We ran r²SCAN+rVV10 on bismuth oxyselenide (103) covered by scandium fluoride (110) and found that its W_sep is 0.746 J/m², its shortest interatomic distance across the interface is 2.06 Å and its interface dipole is 1.23 eV.
We ran r²SCAN+rVV10 on R-3 MnTiO3(01-12) on Pmc21 InGaN2(010) [wurtzite (10-10)] and found that its W_sep is 1.50 J/m², its shortest interatomic distance across the interface is 2.08 Å and its interface dipole is 0.12 eV.
When zinc-blende boron nitride (100) covered by Ti2AlC(0001), lattice match 2 is calculated with r²SCAN+rVV10 (remark: this method failed a lab check: work of separation), the W_sep is 5.69 J/m².
We ran r²SCAN+rVV10 on rhombohedral alumina(0001) covered by Sr4P2O(101) and found that its W_sep is 2.24 J/m², its shortest interatomic distance across the interface is 1.76 Å and its interface dipole is -2.37 eV.